Simulation summary

Compound	Symmetry	System	Method	Remark	Result
ML MoSe2 in contact with NbN(100)	-	-	r2SCAN+rVV10	-	interlayer distance 2.89 Å; work function Φ of the contact 3.13 eV; vacuum level shift on adding the 2D layer 1.03 eV
FeSb	Pmma	-	r2SCAN+rVV10	-	resistivity–mean free path product along the worst axis 25.7 ×10⁻¹⁶ Ω m²; degree of spin polarization of the current 46 %
Na2Nb4O11	R-3c	-	r2SCAN shifted to the HSE06 gap	-	ordinary-ray index of refraction at a wavelength of 589 nm 2.30; c-axis refractive index at 589 nm 2.41
Fd-3m ZrW2(110) on Fm-3m Co2FeAl(110)	-	-	r2SCAN+rVV10	-	W_sep 4.39 J m-2; d_min (film–substrate) 2.47 Å; work function of ZrW2 minus that of Co2FeAl -0.96 eV
RbEuP4O12	P21/c	-	r²SCAN	-	heat of formation -2.56 eV atom⁻¹
CsCl-type ZrZn	-	-	r²SCAN	-	average atomic basin volume of zirconium from Bader analysis 16.9 Å3; average atomic basin volume of zinc from Bader analysis 19.8 Å3
CaGa4P4S	R3m	-	GGA-PBEsol	-	volume 21.8 Å3/atom
D019 WIr3	-	-	r²SCAN	-	density of states within about 0.2 eV of the Fermi energy 0.516 states/eV per atom
BaPt2BiAs	P21/m	-	HSE	-	calculated E_gap 0.00 eV
SrMoO3	P4/mmm	-	r2SCAN+U	-	Sr-4d N(EF) per eV per Sr atom 0.021; Mo-4d N(EF) per eV per Mo atom 0.44; O-2p N(EF) per eV per O atom 0.073
SrPb2O2Se	P21/m	-	r²SCAN	-	mean vibrational wavenumber of the Sr sublattice 122 cm-1; mean vibrational wavenumber of the Pb sublattice 87 cm-1; mean vibrational wavenumber of the O sublattice 365 cm-1; mean vibrational wavenumber of the Se sublattice 93 cm-1
Mn2FeSbO6	P21/c	-	r2SCAN+U	without LO-TO splitting	top zone-centre optical mode 709 cm-1
Dy2O3	Ia-3	holes	HSE	-	maximum PF/τ at 300 K 18 ×10¹⁰ W/(m K² s); maximum PF/τ at 600 K 21 ×10¹⁰ W/(m K² s); maximum PF/τ at 900 K 22 ×10¹⁰ W/(m K² s)
CaLa4Mg	P4/mmm	-	r²SCAN	metallic, and in good metals electrons carry most of the heat	bulk-to-shear modulus ratio 1.65; P-wave velocity VP 3.02 km/s; transverse wave speed cT 1.75 km/s; average sound velocity 1.94 km/s; Debye temperature (ΘD) 174 K; glass limit of κ_lat 0.33 W/(m K)
CaFeCoC2	I-4m2	-	r²SCAN	-	shear modulus 79.2 GPa; elastic modulus 201 GPa; Poisson coefficient 0.27; ρ_calc 5.17 g/cm3; inverse volume compressibility 136 GPa; elastic anisotropy index Aᵁ 2.9
NaZn3GaSe5	P212121	-	HSE	-	calculated E_gap 2.39 eV